First-principles data

We ran r2SCAN+rVV10 on LiLaAgTe4 [#129] and found that its unit-cell volume (14 atoms) is 399.3 Å³.
When RbKMgH4 [#107] is calculated with DFT-r2SCAN, the unit-cell volume (14 atoms) is 231.6 Å³.
When YFeGe [I4/mmm] is calculated with DFT-PBEsol, the volume of the conventional unit cell is 213.7 Å³ and the number of formula units Z is 4.
When TiIr2Ga [#139] is calculated with DFT-r2SCAN, the volume of the unit cell (Z = 2) is 114.5 Å³.
We ran DFT-r2SCAN on Ag2SbTeO7 [#74] and found that its volume of the unit cell (44 atoms) is 550.9 Å³.
When Co3PtN [#194] is calculated with DFT-r2SCAN, the conventional cell volume is 109.6 Å³ and the number of formula units Z is 2.
When LaFeGe [P-62m] is calculated with SevenNet-0 (machine-learned potential), the unit cell volume (9 atoms) is 186.6 Å³.
We ran DFT-r2SCAN on Na2Sn2O3 [#199] and found that its conventional cell volume (Z = 4) is 462.3 Å³.
We ran WC on BaY [#65] and found that its unit cell volume (Z = 2) is 155.1 Å³ and its volume per atom is 38.78 Å³.
We ran mBEEF on cobalt monoboride (CoB) [#62] and found that its cell volume (Z = 4) is 59.50 Å³ and its volume per atom is 7.438 Å³.
When MnFeNi2B4 [#25] is calculated with DFT-r2SCAN, the unit cell volume is 64.32 Å³ and the number of formula units Z is 1.
When Rh2Te [I4/mmm] is calculated with DFT-r2SCAN, the cell volume (Z = 2) is 108.5 Å³ and the volume per atom is 18.09 Å³.
When Ba2SeTe [#166] is calculated with PET-OMAD-S (machine-learned potential), the cell volume (hexagonal axes) is 461.2 Å³ and the number of atoms in the cell is 12.
When europium diselenide (EuSe2) [#140] is calculated with vdW-DF-cx, the volume of the conventional unit cell is 296.6 Å³ and the number of formula units Z is 4.
We ran DFT (LDA) on Cs3Au2Br [#71] and found that its volume of the unit cell is 503.9 Å³ and its number of formula units Z is 2.
We ran r2SCAN+rVV10 on RbAg2SbS4 [#154] and found that its conventional cell volume is 629.8 Å³ and its number of formula units Z is 3.
We ran r2SCAN+rVV10 on La2Hf [I4/mmm] and found that its unit cell volume (6 atoms) is 182.8 Å³ and its volume per atom is 30.46 Å³.
When ZrGeSb [#129] is calculated with DFT-HSE06, the cell volume is 125.2 Å³ and the number of formula units Z is 2.
We ran PBE+D3(BJ) on Hf2Se3S [#164] and found that its cell volume V is 283.1 Å³ and its number of atoms in the cell is 12.
When CdInBr3 [Pnma] is calculated with r2SCAN+rVV10, the cell volume V (Z = 4) is 600.8 Å³ and the volume per atom is 30.04 Å³.
We ran DFT-r2SCAN on TaNi4Au [#216] and found that its volume of the conventional unit cell is 296.6 Å³ and its number of atoms in the cell is 24.
We ran r2SCAN+U on NiCo3O8 [#36] and found that its volume of the conventional unit cell (Z = 4) is 450.2 Å³.
We ran EAM (force field) on Mo3Co3Al2 [#155] and found that its volume of the conventional unit cell (hexagonal axes) is 355.2 Å³, its number of formula units Z is 3 and its volume per atom is 14.80 Å³.
When SrNiGa3 [Cmcm] is calculated with DFT-r2SCAN, the volume of the conventional unit cell (Z = 4) is 378.6 Å³ and the volume per atom is 18.93 Å³.